At the MACE-MPA-0 (machine-learned potential) level, Sn2ZnCuO6 [R3, No. 146] shows a conventional cell volume (hexagonal axes, 30 atoms) of 349.5 Å³.
At the DFT-r2SCAN level, ErSiO [R-3m] shows a conventional cell volume (hexagonal axes, Z = 6) of 299.7 Å³ and a volume per atom of 16.65 Å³.
According to DFT-PBE, SnCdO2 [R3m, No. 160] has a conventional cell volume (hexagonal axes) of 206.2 Å³ and a number of formula units Z of 3.
According to DFT (LDA), CdAsS2Br [C2/m] has a conventional cell volume of 436.6 Å³ and a number of formula units Z of 4.
According to DFT-PBEsol, VSnO4 [Pmc21] has a conventional cell volume (Z = 2) of 146.2 Å³ and a volume per atom of 12.19 Å³.
According to DFT-PBEsol, AuRh6Co [P4/mmm, No. 123] (remark: not the ground state) has a conventional cell volume of 109.0 Å³ and a number of atoms in the cell of 8.
According to AM05, TiNbGa2 [P4/mmm] has a conventional cell volume of 62.07 Å³ and a number of formula units Z of 1.
According to EAM (force field), Al7Co [Cmmm, No. 65] has a conventional cell volume (Z = 2) of 253.6 Å³ and a volume per atom of 15.85 Å³.
At the DFT-r2SCAN level, TlAgNa2Br3Cl3 [P1, No. 1] shows a conventional cell volume of 274.2 Å³ and a number of atoms in the cell of 10.
At the DFT-r2SCAN level, Au5GeSb4 [I4/mmm, No. 139] shows a conventional cell volume (20 atoms) of 450.2 Å³ and a volume per atom of 22.51 Å³.
At the r²SCAN+U level, MgCeF6 [P2_1/c, No. 14] shows a conventional cell volume (16 atoms) of 261.9 Å³.
According to DFT (LDA), VCu3Se3S [R3m, No. 160] has a conventional cell volume (hexagonal axes, Z = 3) of 470.7 Å³.
At the DFT-r2SCAN level, cobalt tellurite (CoTeO3) [Pnma, No. 62] shows a conventional cell volume (Z = 4) of 239.8 Å³.
According to DFT-r2SCAN, Bi4O9 [R-3m, No. 166] has a conventional cell volume (hexagonal axes) of 1219 Å³ and a number of formula units Z of 6.
At the optB88-vdW level, ordered Ba0.5Sr0.25Ca0.25 [P4mm, No. 99] shows a conventional cell volume of 219.6 Å³ and a number of atoms in the cell of 4.
At the DFT-r2SCAN level, RuNb3 [P4/mmm, No. 123] shows a conventional cell volume (4 atoms) of 66.81 Å³ and a volume per atom of 16.70 Å³.